Simulation summary

Formula & Symmetry & Method & Result \\
\hline
B1 SrO & - & DFT-HSE06 & unit cell volume 138.0 Å³; number of atoms in the cell 8; volume per atom 17.25 Å³ \\
OsK$_2$CsO$_4$ & I$\bar{4}$m2 & DFT-r2SCAN & unit cell volume 318.7 Å³; number of atoms in the cell 16 \\
AgSeO4 & #2 & DFT-r2SCAN & unit cell volume (12 atoms) 184.4 Å³ \\
BiMg$_2$ & P4/nmm & r2SCAN+rVV10 & unit cell volume (6 atoms) 152.5 Å³ \\
Co$_2$SrO$_3$ & Cmmm & DFT-r2SCAN & unit cell volume 156.3 Å³; number of formula units Z 2 \\
In$_4$P$_2$AsSb & R3m & PBEsol+D3(BJ) & unit cell volume (hexagonal axes) 670.2 Å³; number of formula units Z 3 \\
Mg$_2$Ag$_4$F$_9$ & C2/c & DFT-r2SCAN & unit cell volume (Z = 4) 832.8 Å³ \\
NbFeNaO$_4$ & Cm & r2SCAN+U & unit cell volume (Z = 2) 193.2 Å³; volume per atom 13.80 Å³ \\
In$_3$MgBa$_2$ & Cm & DFT-HSE06 & unit cell volume 397.7 Å³; number of formula units Z 2; volume per atom 33.15 Å³ \\
In$_2$Ti$_2$N & R$\bar{3}$m & r2SCAN+D3(BJ)-ATM & unit cell volume (hexagonal axes) 243.9 Å³; number of formula units Z 3 \\
Ag$_2$CaGeSi & I4mm & DFT-PBEsol & unit cell volume 191.5 Å³; number of formula units Z 2; volume per atom 19.15 Å³ \\
Al$_4$OsLa & Pmma & PET-OMat-S (machine-learned potential) & unit cell volume 235.2 Å³; number of atoms in the cell 12; volume per atom 19.60 Å³ \\